tetragonal CsLiSe2Zn (#119) | r2SCAN+rVV10 | cell volume: 252.9 Å³ | number of atoms in the cell: 10
C5H5N3Te (P-1) | HSE06+D3 | cell volume (28 atoms): 351.4 Å³
MgY2Au (P4/mmm) | optB88-vdW | cell volume: 98.28 Å³ | number of atoms in the cell: 4
orthorhombic As2BiLi12P (#44) | DFT-PBEsol | cell volume: 528.7 Å³ | number of atoms in the cell: 32
D022 Al3Hf (#139) | DFT (r2SCAN) | cell volume: 135.9 Å³ | number of formula units Z: 2
trigonal HfOs3Ti2 (#164) | DFT (r2SCAN) | cell volume (Z = 1): 92.88 Å³ | volume per atom: 15.48 Å³
orthorhombic CdO3V (#63) | PET-OMat-S (machine-learned potential) | cell volume (Z = 4): 338.6 Å³
tetragonal AgAlIrNb (#131) | OFR2 | cell volume (8 atoms): 125.6 Å³
trigonal Al4In2P3Sb3 (#156) | DFT-PBEsol | cell volume: 314.4 Å³ | number of atoms in the cell: 12 | volume per atom: 26.20 Å³
In2Te5 (I4/m) | DFT-PBEsol | cell volume: 464.8 Å³ | number of atoms in the cell: 14 | volume per atom: 33.20 Å³
tetragonal AgAu2In (#119) | DFT (r2SCAN) | cell volume: 146.8 Å³ | number of formula units Z: 2
orthorhombic Mo2O8Zr | DFT (r2SCAN) | cell volume (22 atoms): 398.8 Å³
orthorhombic IrMnRh (#44) | DFT (r2SCAN) | cell volume (Z = 2): 82.92 Å³
cubic GeTe (#225) | DFT (r2SCAN) | cell volume (8 atoms): 213.1 Å³
tetragonal BaO3Ti (#99) | PET-MAD-S 1.6 (machine-learned potential) | cell volume (5 atoms): 64.72 Å³
tetragonal O3PbTi | DFT (r2SCAN) | cell volume (Z = 1): 64.52 Å³
ThCoSn (P-62m) | DFT-PBEsol | cell volume (Z = 3): 183.4 Å³
BaSn2Ge (I-42m) | HSEsol | cell volume: 902.3 Å³ | number of formula units Z: 8
tetragonal AgGaS4Zn2 (#121) | r2SCAN+rVV10 | cell volume: 323.8 Å³ | number of formula units Z: 2
rhombohedral AgBa2Fe (#160) | DFT-PBEsol | cell volume (hexagonal axes): 435.7 Å³ | number of formula units Z: 3
AuCu3-type Ga3Sc | DFT (r2SCAN) | cell volume (4 atoms): 67.56 Å³
monoclinic Bi3GaIn2 (#8) | optB88-vdW | cell volume (Z = 2): 364.5 Å³
PdZrF8 (Pca21) | r2SCAN+rVV10 | cell volume: 515.6 Å³ | number of formula units Z: 4
KCaBr3 (Cmcm) | PET-OMat-S+D3(BJ) (machine-learned potential) | cell volume (Z = 4): 632.9 Å³
α-quartz SiO2 (P3221) | DFT-PBEsol | cell volume (Z = 3): 116.1 Å³ | volume per atom: 12.90 Å³
tetragonal BaCaO6Ti2 (#99) | SevenNet-l3i5 (machine-learned potential) | cell volume: 127.6 Å³ | number of formula units Z: 1
Th2AsI2 (R-3m) | DFT-PBE | cell volume (hexagonal axes, 15 atoms): 558.1 Å³ | volume per atom: 37.21 Å³
cubic AsFrKRb (#216) | DFT (r2SCAN) | cell volume (Z = 4): 619.2 Å³
orthorhombic C4HfNbTa2 (#47) | DFT-PBEsol | cell volume (Z = 1): 89.86 Å³
trigonal AgCl6Cs2Rh (#164) | PET-OMAD-S (machine-learned potential) | cell volume: 284.0 Å³ | number of atoms in the cell: 10
LiCoO2 (P4/mmm) | DFT-PBE | cell volume: 32.70 Å³ | number of formula units Z: 1
orthorhombic CoO3Rb2 (#64) | CHGNet 0.3.0 (machine-learned potential) (remark: not the ground state) | cell volume: 966.4 Å³ | number of atoms in the cell: 48 | volume per atom: 20.13 Å³